| compound | symmetry | functional | remark | result |
|---|---|---|---|---|
| tetragonal RuNiRh | I4mm, No. 107 | r2SCAN+rVV10 | - | unit cell volume 75.20 Å³; number of formula units Z 2; volume per atom 12.53 Å³ |
| orthorhombic SrZnSnSe$_4$ | Ama2, No. 40 | r2SCAN meta-GGA | - | unit cell volume 801.6 Å³; number of formula units Z 4 |
| monoclinic Pb$_4$Sn$_4$S$_4$TeSe$_3$ | Cm, No. 8 | PET-OMat-S (machine-learned potential) | doubtful: the cells may differ in a second way, such as a distortion that only some of them made, so their differences needn't come from the stated change | unit cell volume 904.0 Å³; number of atoms in the cell 32 |
| ZrMo3S2Te6 | P3m1 | rev-vdW-DF2 | - | unit cell volume (12 atoms) 286.9 Å³ |
| AgCu6 | C2/m | r2SCAN meta-GGA | - | unit cell volume 172.8 Å³; number of formula units Z 2 |
| tetragonal Nb$_5$Te$_4$ | I4/m, No. 87 | r2SCAN+rVV10 | - | unit cell volume 394.0 Å³; number of atoms in the cell 18 |
| monoclinic KCu(OH)$_2$ | P2$_1$/c, No. 14 | r2SCAN+rVV10 | - | unit cell volume (Z = 2) 155.8 Å³ |
| orthorhombic InAl$_3$AsSb$_3$ | Pmm2, No. 25 | GGA-PBEsol | - | unit cell volume (8 atoms) 230.5 Å³ |
| hexagonal EuZnGe | P6$_3$/mmc, No. 194 | r2SCAN meta-GGA | - | unit cell volume 136.4 Å³; number of formula units Z 2 |
| cubic CaLaPt$_4$ | F-43m, No. 216 | r2SCAN+SOC | - | unit cell volume (Z = 4) 462.2 Å³ |
| La2HfN2Se2 | P-6m2 | GGA-PBE | - | unit cell volume (7 atoms) 150.9 Å³ |
| tetragonal Mg$_5$Lu | P4/mmm, No. 123 | r2SCAN meta-GGA | - | unit cell volume 140.3 Å³; number of formula units Z 1 |